Calculated properties

Task: estimate the r²SCAN+rVV10 result for tetragonal Y5P4S in I4/mmm, no. 139.
Answer: net magnetization 0.0 μB per atom

Task: estimate the r²SCAN+U+rVV10 result for cubic CrTl2Cl6 in Fm-3m, no. 225.
Answer: net magnetization 0.2 μB per atom

Q: What does r²SCAN give for orthorhombic GaCo2Sc6 in Immm, no. 71?
A: The net magnetization is 0.0 μB per atom.

Task: estimate the r²SCAN result for monoclinic Ni7V5 in C2/m, no. 12.
Answer: net magnetization 0.0 μB per atom

Q: What does r²SCAN+rVV10 give for monoclinic SnBi2O4 in P21, no. 4?
A: The net magnetization is 0.0 μB per atom.

Task: estimate the r²SCAN result for tetragonal BiGd2O2 in I4/mmm, no. 139 ((001) biaxial strain, ε = +2%).
Answer: net magnetization 2.8 μB per atom

Q: What does r²SCAN give for tetragonal CuPdLa4 in P4/mcc, no. 124?
A: The net magnetization is 0.0 μB per atom.

Task: estimate the r²SCAN result for orthorhombic Ba3SiI2 in Fddd, no. 70.
Answer: net magnetization 0.0 μB per atom